Crystal, Symmetry, System, Functional, Remark, Result, observed
tetragonal scandium hafnium gold nitride (Sc2HfAuN), P4/mmm, -, DFT (r2SCAN), -, 400–700 nm absorption cross section per volume of a sphere in water in the small-particle limit 15 μm²/μm³; 700–1350 nm absorption cross section per volume of a sphere in water in the small-particle limit 6.2 μm²/μm³, -
gillespite-type SrCrSi4O10, -, "neutral V_{O} defect, Wyckoff position 8f (0.54, 0.46, 0.25), in the O-rich limit", r2SCAN+U, -, ΔM_tot 0.0 Bohr magnetons, -
triclinic V3O2F6, P-1, -, r2SCAN+U, -, ΔE_hull 65 meV per atom; density 3.79 g/cm^3, -
rhombohedral LuH2Cl, R-3m, -, HSE06+D3(BJ), -, lowest ω_opt(Γ) (< 0 if imaginary) 54.87 1/cm, -
orthorhombic lanthanum rhodium iridium germanide (La2RhIrGe2), Pmc21, -, DFT (r2SCAN), -, interband contribution to ε_2 at 3 eV 11; interband contribution to ε_2 at 5 eV 11, -
rhombohedral vanadium aluminum carbide (V5Al2C3), R-3m, +3% shear deformation between [1-100] and [11-20], hybrid DFT (HSE06), -, average DOS within approximately ±0.2 eV of the Fermi level 0.373 states/eV per atom; total energy per atom referenced to zero strain 4.997 meV per atom; shear stress 4.546 GPa, -
orthorhombic magnesium manganese selenide (Mg2MnSe3), Imm2, -, hybrid DFT (HSE06), -, theoretical VBM–CBM gap 3.4 eV, -
a-O0.6667Zr0.3333, -, Rh_{Zr} defect, hybrid DFT (HSE06), this method failed its lab check; a learned potential made the glass, "CTL standard deviation across sites, (+1/0), relative to E_VBM 0.39 eV; CTL standard deviation across sites, (0/-1), relative to E_VBM 0.23 eV; CTL standard deviation across sites, (-1/-2), relative to E_VBM 0.29 eV; CTL standard deviation across sites, (-2/-3), relative to E_VBM 0.33 eV; CTL standard deviation across sites, (+1/-1), relative to E_VBM 0.20 eV", -
sanguite (potassium trichloridocuprate(II)), P21/c, -, r2SCAN+rVV10, -, ∂E_g/∂p -14.1 meV/GPa; theoretical hydrostatic deformation potential of the gap (dE_g/dlnV) 0.28 eV; theoretical hydrostatic deformation potential of the lowest direct gap (dE/d ln V) 0.17 eV; fractional change in magnetic moment per fractional change in volume 0.05; K 19.9 GPa, -
monoclinic Cu2Ge2AsP3, C2, -, DFT (r2SCAN), -, averaged Cu self-IFC 124 N/m; averaged Ge self-IFC 176 N/m; averaged As self-IFC 152 N/m; averaged P self-IFC 169 N/m, -
triclinic Na2Cu7O2(SeO3)4Cl4, P-1, -, DFT (r2SCAN), -, effective DOS N_v (T = 300 K) 2.5e+20 per cm³; separation of the two highest valence bands in the VBM spin channel 0.01 eV; energy separation between the spin-up and spin-down valence-band maxima 0.39 eV, -
tetragonal Ir-Zn compound IrZn2, P4/mmm, -, DFT (r2SCAN), -, reflectance at a wavelength of 450 nm 40 %; reflectance at a wavelength of 550 nm 57 %; reflectance at a wavelength of 633 nm 65 %; reflectance at a wavelength of 650 nm 66 %, -
orthorhombic Ta-Mo-W compound Ta3MoW4, Cmmm, -, PET-MAD-S 1.6 (machine-learned potential), -, lowest ω_opt(Γ) (< 0 if imaginary) 118.6 1/cm, -
hexagonal Sc2AsSe, P63/mmc, -, DFT (r2SCAN), -, volume per atom 21 Å^3/atom, -
SrAuBi3, Pmn21, -, r2SCAN+rVV10, -, mean atoms-in-molecules (AIM) charge on Sr 1.42 e; mean atoms-in-molecules (AIM) charge on Au -0.82 e; mean atoms-in-molecules (AIM) charge on Bi -0.20 e, -
orthorhombic strontium palladium platinum oxide (SrPdPt2O6), Cmmm, conduction-band electrons, HSE06 + SOC, -, thermoelectric power (TEP) at 900 K with doping of 1e+18 per cubic centimetre -704 μV K⁻¹; thermoelectric power (TEP) at 900 K with doping of 1e+19 per cubic centimetre -506 μV K⁻¹; thermoelectric power (TEP) at 900 K with doping of 1e+20 per cubic centimetre -311 μV K⁻¹; thermoelectric power (TEP) at 900 K with doping of 1e+21 per cubic centimetre -145 μV K⁻¹, -
triclinic GaCrGeS5, P-1, -, r2SCAN+rVV10, the magnetic order is undecided, maximum on-site magnetic moment 2.72 Bohr magnetons; saturation magnetization 0.21 T; energetic preference for ferromagnetism over the lowest-lying alternative ordering -1 meV per magnetic atom, -
tetragonal Ho-Ga compound Ho5Ga3, P4/ncc, -, DFT (r2SCAN), -, DOS at the Fermi level 0.61 per eV per atom, -
Sr2Ir4ZnSb3, P-4m2, -, DFT (r2SCAN), -, free-carrier plasma energy without interband screening 3.33 eV; lowest of the three principal unscreened plasma energies 2.60 eV; lowest-energy plasmon 13.74 eV; Q_LSP (−ε′/ε″) at 633 nm 0.05; solar absorptivity of the opaque material 45 %; daylight transmission at 10 nm thickness 29 %, -
triclinic C17H16N2O4S, P-1, -, hybrid DFT (HSE06), -, "theoretical smallest direct band-gap energy E_g,dir 2.82 eV; theoretical fundamental gap including spin–orbit effects 2.79 eV", -
YBiPdSe3, Cmcm, -, r2SCAN+rVV10, -, Y-site V_zz -3.10 ×10²¹ V/m²; η_Q(Y) 0.84; Bi-site V_zz 54.7 ×10²¹ V/m²; η_Q(Bi) 0.98; abs(C_Q) for Bi 558 MHz; highest-frequency Bi NQR line 85.4 MHz, -
tetragonal beryllium phosphinate (Be(H2PO2)2), P41212, "Ga_{Be} defect, chemical potential limit: equilibrium with host decomposition phases", r2SCAN+rVV10 with HSE06 band edges, -, defect formation energy at the valence band maximum (q = +1) -2.25 eV; defect formation energy at the valence band maximum (q = 0) 2.24 eV; defect formation energy at the valence band maximum (q = -1) 7.07 eV, -
C7H6N2O8, C2, -, r2SCAN+rVV10, -, ΔE_f -0.5 eV/atom, -
tetragonal lithium barium tin sulfide (Li2BaSnS4), I-42m, -, DFT (r2SCAN), -, ΔE_hull 0.0 meV per atom; cohesive energy 3.99 eV/atom; density 3.45 g/cm^3; formation energy with SOC -1.453 eV/atom, "density = 3.52 g/cm³ (tetragonal, calculated from X-ray cell)"
K2Ag2TiTe4, C222, -, r2SCAN+rVV10, -, K-site V_zz -0.63 ×10²¹ V/m²; η_Q(K) 0.83; abs(C_Q) for K 0.922 MHz; highest-frequency K NQR line 0.511 MHz; Ti-site V_zz -0.86 ×10²¹ V/m²; η_Q(Ti) 0.23, -
La2RhGe, P21/m, -, DFT (r2SCAN), -, mean atoms-in-molecules (AIM) charge on La 1.33 e; mean atoms-in-molecules (AIM) charge on Rh -1.43 e; mean atoms-in-molecules (AIM) charge on Ge -1.23 e, -
hexagonal scandium manganese tin germanide (ScMn6Sn2Ge4), P6/mmm, -, DFT (r2SCAN), -, DOS at the Fermi level 0.37 per eV per atom, -
cubic V-Ir compound VIr3, Pm-3m, "Pd_{V} defect, on 1 of 8 sublattice sites", DFT (r2SCAN), -, unit cell dimension a 3.815 Å; average distance from the dopant site to its 12 nearest neighbors 2.736 Å; relative change in mean atomic volume 0.469 %, -
triclinic RaY2Si2O7F2, P-1, -, DFT (r2SCAN), -, ΔE_hull 0.0 meV per atom; cohesive energy 6.54 eV/atom; density 5.28 g/cm^3; formation energy with SOC -3.637 eV/atom, -
rhombohedral lithium tantalum oxide (Li7TaO6), R3, "Ni_{Li} defect, site 9b, x/a = 0.02, y/b = 0.73, z/c = 0.56", hybrid DFT (HSE06), -, (2+/+) charge transition level above the VBM 0.78 eV; (2+/+) charge transition level below the CBM 5.32 eV; (+/0) charge transition level above the VBM 3.32 eV; (+/0) charge transition level below the CBM 2.78 eV; (0/-) charge transition level above the VBM 4.93 eV; (0/-) charge transition level below the CBM 1.16 eV, -
tetragonal gadolinium orthothiophosphate (GdPS4), I41/acd, absolute temperature 600 K, DFT (r2SCAN), -, cubic force at classical thermal amplitudes (% of harmonic) 23; Γ_4ph as a percentage of Γ_total for heat-carrying phonons 12; percent of lattice heat conduction due to interband phonon tunneling 28, -
orthorhombic Mg-Pd-Zn compound Mg2Pd3Zn2, Cmmm, -, DFT (r2SCAN), -, reflectance at a wavelength of 450 nm 54 %; reflectance at a wavelength of 550 nm 66 %; reflectance at a wavelength of 633 nm 72 %; reflectance at a wavelength of 650 nm 73 %, -